First-principles data

Yb2C3 [I-43d]; r2SCAN; mean imaginary part of the interband dielectric function from 800 to 2500 nm 28
WPt9Zn2 [P4/mmm]; r2SCAN; mean imaginary part of the interband dielectric function from 800 to 2500 nm 50
HgSnSe [Cmme]; r2SCAN+rVV10; mean imaginary part of the interband dielectric function from 800 to 2500 nm 15
Nb4VSn2 [R-3m]; r2SCAN; mean imaginary part of the interband dielectric function from 800 to 2500 nm 37
SrCa2Pt9 [R-3m]; r2SCAN; mean imaginary part of the interband dielectric function from 800 to 2500 nm 49
AgSnNb2S4 [P-3m1]; r2SCAN; mean imaginary part of the interband dielectric function from 800 to 2500 nm 8.4
URuGa [P-62m]; r2SCAN; mean imaginary part of the interband dielectric function from 800 to 2500 nm 49
TaNi2P [Pnma]; r2SCAN; mean imaginary part of the interband dielectric function from 800 to 2500 nm 41